Computed values

SevenNet-l3i5+D3(BJ) (machine-learned potential) run on trigonal Zr₂GeO₆ (P3̄m1) finished: unit cell volume (Z = 1) = 95.32 Å³
PET-OMat-S (machine-learned potential) run on TiAu8 (I4/mmm) finished: unit cell volume = 319.9 Å³, number of formula units Z = 2
MS1 run on tetragonal YFeB (P4/nmm) (remark: doubtful) finished: unit cell volume = 95.14 Å³, number of atoms in the cell = 6, volume per atom = 15.86 Å³
vdW-DF2 run on Ru3Ir (Pmm2) finished: unit cell volume (Z = 1) = 60.49 Å³
LDA run on rhombohedral Ga₂TeSe (R3m) finished: unit cell volume (hexagonal axes, 12 atoms) = 313.9 Å³
WC run on MgZnGeSb2 (P-6m2) finished: unit cell volume = 264.4 Å³, number of formula units Z = 2
r²SCAN run on tetragonal PdAg₁₂Au₃ (P4/mmm) finished: unit cell volume (Z = 1) = 274.1 Å³
B3LYP run on tetragonal CaZr(AsO₄)₂ (I4̄m2) finished: unit cell volume (24 atoms) = 303.6 Å³
r²SCAN run on orthorhombic CsYHgSe₃ (Cmcm) finished: unit cell volume = 767.6 Å³, number of formula units Z = 4
GGA-PBEsol run on cubic Li₃La (Pm3̄m) finished: unit cell volume = 105.4 Å³, number of atoms in the cell = 4
OFR2 run on GaAlNAs (P3m1) finished: unit cell volume = 65.88 Å³, number of formula units Z = 1
r²SCAN run on triclinic Ba₂Sr₃O(O₂)₄ (P1) finished: unit cell volume = 442.7 Å³, number of atoms in the cell = 28
PET-OMAD-S (machine-learned potential) run on trigonal AlIn₅As₆ (P3̄1m) finished: unit cell volume = 267.4 Å³, number of atoms in the cell = 12
AM05 run on rock-salt NaCl (Fm-3m) finished: unit cell volume (8 atoms) = 183.2 Å³, volume per atom = 22.90 Å³
r²SCAN run on Ca3Ag3Sb2As (P-62m) finished: unit cell volume (9 atoms) = 214.3 Å³, volume per atom = 23.81 Å³
optB88-vdW run on tetragonal ScRhAu₂ (P4/mmm) finished: unit cell volume (Z = 1) = 67.42 Å³
PET-MAD-S 1.6 (machine-learned potential) run on AuSn3 (Pm-3m) finished: unit cell volume (4 atoms) = 95.69 Å³
r²SCAN run on rhombohedral Ti₃Si₂N₆ (R3̄m) finished: unit cell volume (hexagonal axes, Z = 3) = 333.3 Å³
r2SCAN+rVV10 run on trigonal SiP₄Se₇ (P3̄m1) finished: unit cell volume = 248.8 Å³, number of formula units Z = 1, volume per atom = 20.73 Å³
r²SCAN run on orthorhombic GaSn (Cmcm) finished: unit cell volume (8 atoms) = 185.7 Å³, volume per atom = 23.21 Å³
GGA-PBE run on orthorhombic PdSn₄ (Ccce) finished: unit cell volume (20 atoms) = 498.3 Å³
GGA-PBEsol run on monoclinic Li₄AlGa₃O₈ (C2) finished: unit cell volume (32 atoms) = 358.1 Å³
PET-OMat-S (machine-learned potential) run on γ-TiCu (P4/nmm) finished: unit cell volume (4 atoms) = 57.37 Å³
GGA-PBEsol run on hexagonal WC finished: unit cell volume = 20.64 Å³, number of atoms in the cell = 2, volume per atom = 10.32 Å³